First-principles data

With DFT (r2SCAN), we obtain for SnZrMg2 in P4/mmm a volume of the conventional unit cell (Z = 1) of 84.76 Å³.
Calculations on BiPb3 in Pm-3m with DFT (r2SCAN) yield a volume of the conventional unit cell (4 atoms) of 126.0 Å³.
With hybrid DFT (HSE06), we obtain for InLaMgSr in P4mm a volume of the conventional unit cell of 132.8 Å³ and a number of atoms in the cell of 4.
With DFT (PBE), we obtain for SnZrBa2O6 in P4/mmm a volume of the conventional unit cell of 148.3 Å³, a number of atoms in the cell of 10 and a volume per atom of 14.83 Å³.
With DFT (LDA), we obtain for YLiS2 in R-3m a volume of the conventional unit cell (hexagonal axes) of 228.1 Å³, a number of formula units Z of 3 and a volume per atom of 19.01 Å³.
With DFT (r2SCAN), we obtain for Mn5Fe6Cu3 in P4mm a volume of the conventional unit cell (14 atoms) of 179.2 Å³.
Calculations on Ag4CuPd3O8 in C2/m with r2SCAN+U yield a volume of the conventional unit cell of 418.9 Å³, a number of formula units Z of 2 and a volume per atom of 13.09 Å³.
Calculations on In2GeF6 in C2/m with DFT (PBEsol) yield a volume of the conventional unit cell of 301.3 Å³ and a number of formula units Z of 2.
With DFT (r2SCAN), we obtain for PdAs2 (palladium diarsenide) in C2/c a volume of the conventional unit cell (12 atoms) of 239.0 Å³ and a volume per atom of 19.92 Å³.
With DFT (r2SCAN), we obtain for SnAlBa3F5 in R-3m a volume of the conventional unit cell (hexagonal axes) of 1355 Å³ and a number of formula units Z of 6.
Calculations on Hg4S3Se in Pm with DFT (PBEsol) yield a volume of the conventional unit cell of 209.6 Å³, a number of formula units Z of 1 and a volume per atom of 26.20 Å³.
With DFT (r2SCAN), we obtain for AgCuRh2Sc4 in R-3m a volume of the conventional unit cell (hexagonal axes) of 418.8 Å³ and a number of formula units Z of 3.
With DFT (PBEsol), we obtain for GaIn4As5 in I-4 a volume of the conventional unit cell (20 atoms) of 539.9 Å³.
Calculations on InCrO2 in R-3m with DFT (r2SCAN) yield a volume of the conventional unit cell (hexagonal axes) of 151.9 Å³ and a number of atoms in the cell of 12.
With DFT (LDA), we obtain for SrTiO3 (strontium titanium oxide) in P4mm a volume of the conventional unit cell of 57.58 Å³ and a number of atoms in the cell of 5.
With PET-MAD-S 1.6 (machine-learned potential), we obtain for InMgB2C2 in Pmm2 a volume of the conventional unit cell (Z = 1) of 69.54 Å³.
Calculations on ZnCdS2 in Pna21 with DFT (PBEsol) yield a volume of the conventional unit cell (16 atoms) of 349.3 Å³.
With DFT (r2SCAN), we obtain for TaB (tantalum monoboride) in Fm-3m a volume of the conventional unit cell of 96.29 Å³ and a number of atoms in the cell of 8.
With hybrid DFT (HSE06), we obtain for Ba6In4O10TeSe in I4/mmm a volume of the conventional unit cell (Z = 2) of 850.7 Å³.
With DFT (r2SCAN), we obtain for Sb (antimony) in P63/mmc a volume of the conventional unit cell of 54.20 Å³ and a number of atoms in the cell of 2.
Calculations on InLiK2P2 in Ibam with r2SCAN+rVV10 yield a volume of the conventional unit cell (Z = 4) of 594.2 Å³.
With DFT (r2SCAN), we obtain for ErPt2Si2 in P4/nmm a volume of the conventional unit cell (Z = 2) of 169.1 Å³.
With rVV10, we obtain for CoVP2S6 in C2 a volume of the conventional unit cell (20 atoms) of 386.2 Å³.
Calculations on InAl3PSb3 in R3m with DFT (r2SCAN) yield a volume of the conventional unit cell (hexagonal axes, 24 atoms) of 684.4 Å³.
With r2SCAN+rVV10, we obtain for RbBaBr3 in R3c a volume of the conventional unit cell (hexagonal axes) of 1306 Å³, a number of atoms in the cell of 30 and a volume per atom of 43.54 Å³.
Calculations on HfTaSi2P2 in P4mm with DFT (r2SCAN) yield a volume of the conventional unit cell (Z = 1) of 94.97 Å³.
With Stillinger-Weber (force field), we obtain for CdS in R3m a volume of the conventional unit cell (hexagonal axes) of 596.0 Å³ and a number of formula units Z of 12.
With PET-OMAD-S (machine-learned potential), we obtain for CsCl-type CdSr a volume of the conventional unit cell (2 atoms) of 62.42 Å³ and a volume per atom of 31.21 Å³.
Calculations on Si3CSn2 in Imm2 with HSE03 yield a volume of the conventional unit cell of 246.7 Å³ and a number of atoms in the cell of 12.
Calculations on Ge2SnS3 in P-3m1 with DFT (LDA) yield a volume of the conventional unit cell (6 atoms) of 122.9 Å³.
With MS-B86bl, we obtain for GaTlAg2O4 in P-3m1 a volume of the conventional unit cell of 114.5 Å³ and a number of formula units Z of 1.
Calculations on AlCo3Ti2 in P4/mmm with TM yield a volume of the conventional unit cell of 74.98 Å³ and a number of formula units Z of 1.